{"compound": "ZrMnZn₃Cu", "space_group": "R3m", "method": "LDA", "cell volume V (hexagonal axes, 18 atoms) [Å³]": 243.4}
{"compound": "Sc2TeS", "space_group": "R3m", "method": "r2SCAN+rVV10", "unit cell volume (hexagonal axes, 12 atoms) [Å³]": 250.6}
{"compound": "LiTaF6", "space_group": "Fm-3m", "method": "PET-MAD-S 1.6 (machine-learned potential)", "cell volume V (32 atoms) [Å³]": 476.7}
{"compound": "IrPt₂Ag", "space_group": "Pmmm", "method": "HSE06", "volume of the unit cell (4 atoms) [Å³]": 61.15}
{"compound": "CsRbCl", "space_group": "R3m", "method": "r2SCAN+rVV10", "unit-cell volume (hexagonal axes) [Å³]": 513.8, "number of formula units Z": 3}
{"compound": "BaAl2SnO6", "space_group": "P4/mmm", "method": "r²SCAN", "cell volume V (10 atoms) [Å³]": 106.6}
{"compound": "ZrSn₂S₃Se₃", "space_group": "R3", "method": "rVV10", "unit-cell volume (hexagonal axes, Z = 3) [Å³]": 690.8}
{"compound": "YSc₃InN₅", "space_group": "R3m", "method": "MACE-MPA-0+D3(BJ) (machine-learned potential)", "unit cell volume (hexagonal axes) [Å³]": 364.5, "number of atoms in the cell": 30}
{"compound": "AgSn₂Sb", "space_group": "R3̄m", "method": "r²SCAN", "unit cell volume (hexagonal axes, Z = 3) [Å³]": 315.0}
{"compound": "Ba₂RuTaO₆", "space_group": "Fm3̄m", "method": "PBEsol", "volume of the unit cell [Å³]": 521.4, "number of formula units Z": 4}
{"compound": "La₄AuAl", "space_group": "P4/mmm", "method": "PBEsol", "cell volume V (Z = 1) [Å³]": 165.7}
{"compound": "BaLa2S4", "space_group": "I-42d", "method": "r²SCAN", "conventional cell volume (Z = 4) [Å³]": 720.2}
{"compound": "SnPtSe₄", "space_group": "P2₁/m", "method": "rev-vdW-DF2", "volume of the conventional unit cell [Å³]": 285.0, "number of atoms in the cell": 12}
{"compound": "Li₃Pd₃InGe₅", "space_group": "Pbam", "method": "r²SCAN", "unit cell volume [Å³]": 784.3, "number of atoms in the cell": 48, "volume per atom [Å³]": 16.34}
{"compound": "HgMgZnS₃", "space_group": "Cm", "method": "MACE-MPA-0 (machine-learned potential)", "unit cell volume [Å³]": 561.8, "number of atoms in the cell": 24}
{"compound": "Co4Be3B", "space_group": "Im-3m", "method": "PBE", "cell volume [Å³]": 133.1, "number of atoms in the cell": 16, "volume per atom [Å³]": 8.320}
{"compound": "ordered Sc₀.₆In₀.₄N", "space_group": "Immm", "method": "r²SCAN", "unit cell volume (20 atoms) [Å³]": 239.2}
{"compound": "Ti3Zn7", "space_group": "C2/m", "method": "r²SCAN", "volume of the unit cell [Å³]": 294.0, "number of atoms in the cell": 20, "volume per atom [Å³]": 14.70}
{"compound": "Rb₃AuSn₄", "space_group": "Pmmn", "method": "r²SCAN", "unit-cell volume (16 atoms) [Å³]": 636.2}
{"compound": "Ti2Ru", "space_group": "Cmcm", "method": "r²SCAN", "unit-cell volume [Å³]": 182.2, "number of atoms in the cell": 12}
{"compound": "TaMo₂CrN₄", "space_group": "P6̄m2", "method": "MACE-MPA-0 (machine-learned potential)", "unit cell volume [Å³]": 79.58, "number of atoms in the cell": 8}
{"compound": "Bi₂GeS₄", "space_group": "R3m", "method": "r2SCAN+rVV10", "unit-cell volume (hexagonal axes, Z = 3) [Å³]": 517.0}
{"compound": "In₁₇Mo₄S₃₂", "space_group": "Cmm2", "method": "r²SCAN", "unit-cell volume [Å³]": 2347, "number of atoms in the cell": 106, "volume per atom [Å³]": 22.14}
{"compound": "Sr2ZnMoO6", "space_group": "Fm-3m", "method": "LDA", "volume of the conventional unit cell (40 atoms) [Å³]": 477.7}